With r2SCAN+D4, we obtain for Cl3MoNbO4 in P1, no. 1 a unit cell volume of 182.4 Å³, a number of formula units Z of 1 and a volume per atom of 20.27 Å³.
With DFT-r2SCAN, we obtain for Au3In in I4/mmm a unit cell volume (Z = 2) of 147.2 Å³.
Calculations on C16H10ZnN4O2 in P-1, no. 2 with HSE06+D3(BJ) yield a cell volume of 326.5 Å³ and a number of atoms in the cell of 33.
Calculations on MgIr2Be2 in P4/mbm with DFT-r2SCAN yield a cell volume V of 117.4 Å³, a number of formula units Z of 2 and a volume per atom of 11.74 Å³.
With SevenNet-0 (machine-learned potential), we obtain for La2Ni3PtSi4 in P-4m2, no. 115 a cell volume (Z = 1) of 167.8 Å³ and a volume per atom of 16.78 Å³.
With PET-OMat-S (machine-learned potential), we obtain for Al3GaPSb3 in R3m, no. 160 a cell volume (hexagonal axes) of 662.8 Å³ and a number of formula units Z of 3.
Calculations on SC16 AsGa in Pa-3, no. 205 with GFN1-xTB (tight binding) yield a cell volume V of 353.3 Å³ and a number of atoms in the cell of 16.
With DFT-r2SCAN, we obtain for Rh3Ru in Pm-3m, no. 221 a volume of the unit cell (Z = 1) of 54.83 Å³ and a volume per atom of 13.71 Å³.
With SevenNet-l3i5+D3(BJ) (machine-learned potential), we obtain for BrCl3LiNa3 in Ima2, no. 46 a unit cell volume of 873.0 Å³ and a number of atoms in the cell of 32.
With PET-OMat-S (machine-learned potential), we obtain for Cr2N5Nb3 in P-6m2, no. 187 a cell volume V (Z = 1) of 100.6 Å³.
With optB88-vdW, we obtain for RbCuCl2 in C2/m a cell volume V of 318.2 Å³ and a number of atoms in the cell of 8.
With DFT-r2SCAN, we obtain for CaCd3 in Pm-3m, no. 221 a unit-cell volume (4 atoms) of 98.34 Å³.
Calculations on Al2Ca3Te6 in R3, no. 146 with r2SCAN+rVV10 yield a unit cell volume (hexagonal axes) of 1230 Å³ and a number of formula units Z of 3.
Calculations on PdCoNi in P3m1 with PET-OMat-S (machine-learned potential) yield a unit cell volume (3 atoms) of 37.59 Å³.
With PET-OMAD-S (machine-learned potential), we obtain for MoS5Zr in Pm, no. 6 a unit cell volume of 154.0 Å³ and a number of formula units Z of 1.
Calculations on AgAlSTe in Cc, no. 9 with PET-OMat-S (machine-learned potential) yield a unit-cell volume (16 atoms) of 417.8 Å³ and a volume per atom of 26.11 Å³.